CrHoO6Te (space group P-31c) by r2SCAN+U+rVV10 -> volume of the unit cell (Z = 2) 216.5 Å³